* Sn0.52Ga0.27In0.11Zn0.1O1.71 glass: r2SCAN+rVV10 (remark: a learned potential made the glass) harmonic c_V at 100 K 0.170 kJ/(kg K), harmonic c_V at 150 K 0.253 kJ/(kg K), harmonic c_V at 200 K 0.318 kJ/(kg K), harmonic c_V at 250 K 0.367 kJ/(kg K), harmonic c_V at room temperature 0.403 kJ/(kg K), harmonic c_V at 400 K 0.449 kJ/(kg K)
* In0.47Zn0.27W0.16Ga0.1O1.605 glass: r2SCAN+rVV10 (remark: a learned potential made the glass) harmonic c_V at 500 K 0.437 kJ/(kg K), harmonic c_V at 600 K 0.451 kJ/(kg K)
* Ge0.25Sb0.2Te0.55 glass: r2SCAN+rVV10 (remark: a learned potential made the glass) harmonic c_V at 500 K 0.219 kJ/(kg K), harmonic c_V at 600 K 0.220 kJ/(kg K)
* glassy Fe0.69B0.31: DFT (r2SCAN) (remark: a learned potential made the glass) harmonic c_V at 500 K 0.550 kJ/(kg K), harmonic c_V at 600 K 0.563 kJ/(kg K)